- orthorhombic Sr$_{2}$SnSe$_{5}$ [P2$_{1}$2$_{1}$2, no. 18]: rev-vdW-DF2 volume of the conventional unit cell 1726 Å³, number of atoms in the cell 64, volume per atom 26.97 Å³
- CsCl-type RuSi [Pm-3m]: DFT (LDA) volume of the conventional unit cell (Z = 1) 24.29 Å³
- orthorhombic Cs$_{2}$Ag$_{2}$ZrSe$_{4}$ [C222, no. 21]: optB88-vdW volume of the conventional unit cell (18 atoms) 577.6 Å³
- cubic MgYAu$_{2}$ [Fm$\bar{3}$m, no. 225]: hybrid DFT (HSE06) volume of the conventional unit cell (Z = 4) 331.1 Å³
- monoclinic TlUO$_{3}$F [P2$_{1}$/m, no. 11]: DFT (r2SCAN) volume of the conventional unit cell 199.3 Å³, number of atoms in the cell 12
- monoclinic CsSnSbS$_{3}$ [P2$_{1}$/m, no. 11]: r2SCAN+rVV10 volume of the conventional unit cell 347.4 Å³, number of formula units Z 2, volume per atom 28.95 Å³
- trigonal BAl$_{2}$As$_{3}$ [P3m1, no. 156]: DFT (PBE) volume of the conventional unit cell 122.5 Å³, number of atoms in the cell 6
- W2NbAl [P42/mmc]: DFT (r2SCAN) volume of the conventional unit cell 127.4 Å³, number of atoms in the cell 8